First-principles data

orthorhombic ZrP$_{2}$S$_{7}$ (Fddd) | r²SCAN+rVV10 | rms displacement at 298 K (S, a) 0.129 Å | rms displacement at 298 K (S, b) 0.119 Å | rms displacement at 298 K (S, c) 0.108 Å
tetragonal Ta$_{3}$B$_{2}$ (P4/mbm) | the bands' velocities (r²SCAN, with PBEsol's spin-orbit correction) | plasma energy in r2SCAN, with any correction for spin-orbit coupling 4.57 eV
tetragonal Sc$_{5}$Ir$_{4}$Zn (P4/mmm) | r²SCAN | bulk modulus 148 GPa
cubic CaCu$_{3}$Ga$_{2}$Ru$_{2}$O$_{12}$ (Pn$\bar{3}$) | r²SCAN+U | mean Bader basin volume (Ca) 10.9 Å³ | mean Bader basin volume (Cu) 9.4 Å³ | mean Bader basin volume (Ga) 6.8 Å³ | mean Bader basin volume (Ru) 9.6 Å³ | mean Bader basin volume (O) 10.7 Å³
monoclinic CdHgZn$_{2}$S$_{4}$ (Cm) | HSE06 | lowest optical phonon at the zone centre (negative if imaginary) 33.03 cm⁻¹
rhombohedral CaMnF$_{6}$ (R$\bar{3}$m) | G0W0+BSE | binding energy of the lowest direct exciton 4.538 eV | energy of the lowest bright exciton 6.223 eV | refractive index at 589 nm with excitons 1.585
InAu2Sb (Pm), -0.75% uniaxial strain along [010] | rev-vdW-DF2 | density of states within about 0.2 eV of the Fermi level 0.408 states/eV per atom | mean Fermi velocity 8.702 10⁵ m/s | energy relative to the unstrained cell 0.152 meV/atom | uniaxial stress, positive in tension -0.289 GPa
tetragonal ordered Cd$_{0.5}$Zn$_{0.5}$Te (I$\bar{4}$2d) | r²SCAN+rVV10 | rms displacement along one axis at 0 K (Cd) 0.047 Å | rms displacement along one axis at 0 K (Zn) 0.051 Å | rms displacement along one axis at 0 K (Te) 0.041 Å